First-principles data

TiSi$_2$O$_6$ in C2/c by DD-r2SCANH => excess of the least direct gap over the band gap by DD-r2SCANH 0.03 eV
defect chalcopyrite CdGa$_2$Te$_4$ in I-4 by DD-r2SCANH with spin-orbit coupling => excess of the least direct gap over the band gap by DD-r2SCANH 0.34 eV
Ti2B2O7 in C2/m by DD-r2SCANH => excess of the least direct gap over the band gap by DD-r2SCANH 0.41 eV
akimotoite (MgSiO$_3$) in R-3 by DD-r2SCANH => excess of the least direct gap over the band gap by DD-r2SCANH 0.10 eV
Cu$_2$S in Pn-3m by DD-r2SCANH with spin-orbit coupling => excess of the least direct gap over the band gap by DD-r2SCANH 0.00 eV
Ba2Hf7O16 in R-3 by DD-r2SCANH with spin-orbit coupling => excess of the least direct gap over the band gap by DD-r2SCANH 0.21 eV
Ba$_2$Ge$_3$SiO$_{10}$ in P2$_1$ by DD-r2SCANH with spin-orbit coupling => excess of the least direct gap over the band gap by DD-r2SCANH 0.00 eV
CdAlSbTe in Pmn2$_1$ by DD-r2SCANH with spin-orbit coupling => excess of the least direct gap over the band gap by DD-r2SCANH 0.00 eV
LaYO$_3$ in R3c by DD-r2SCANH with spin-orbit coupling => excess of the least direct gap over the band gap by DD-r2SCANH 0.23 eV
Li$_2$GeAs$_2$ in Fdd2 by DD-r2SCANH with spin-orbit coupling => excess of the least direct gap over the band gap by DD-r2SCANH 0.43 eV